compound  space group  method  remark  result
C9H10N2O5  P-1  r2SCAN+rVV10  -  formation energy -0.48 eV/atom
CaTi2O4 (001) [Cmcm] contact to CuInO2 (01-12) [R-3m]  -  r2SCAN+rVV10 with HSE06 band edges  this method failed a lab check: a barrier's change between two metals on one substrate  electron Schottky barrier 0.23 eV; hole Schottky barrier 1.46 eV
Ru2Y3Ge4  C2/m  r2SCAN meta-GGA  -  C44 41.3 GPa; C55 63.7 GPa; C66 74.7 GPa; C15 10.6 GPa; C25 -6.9 GPa; C35 -25.7 GPa
amorphous Sn53Ga25In22 oxide  -  r2SCAN+rVV10  a learned potential made the glass  harmonic heat capacity at 500 K 0.460 J/g·K; harmonic heat capacity at 600 K 0.475 J/g·K